Calculated properties

According to r²SCAN, TiRhAl in P63/mmc has a number of electrons in occupied 3d states per Ti atom of 2.9, a band center ε_3d − EF of occupied Ti states of -1.87 eV, a number of electrons in occupied 4d states per Rh atom of 8.4, a band center ε_4d − EF of occupied Rh states of -3.01 eV, a number of electrons in occupied 3p states per Al atom of 2.3 and a band center ε_3p − EF of occupied Al states of -3.22 eV.
At the r²SCAN level, GeLiS7Y3 in P63, no. 173 shows an average net Bader charge per Li atom of 0.88 e, an average net Bader charge per Y atom of 2.05 e, an average net Bader charge per Ge atom of 1.45 e and an average net Bader charge per S atom of -1.21 e.
According to r²SCAN+rVV10 with HSE06 band edges, P63/mmc CuAlO2(10-10) on Pm-3m SrTiO3(100) has a valence-band offset (CuAlO2 minus SrTiO3) of 1.42 eV and a conduction-band offset (CuAlO2 minus SrTiO3) of 1.59 eV.
According to r²SCAN+rVV10, Ti3AlC2 (0001) [P63/mmc] on a Cu (100) [Fm-3m] substrate, coincidence cell 3 has a work of separation W_sep of 4.28 J/m^2, a shortest nearest-neighbour distance across the interface of 2.55 Å and a contact potential of 0.284 eV.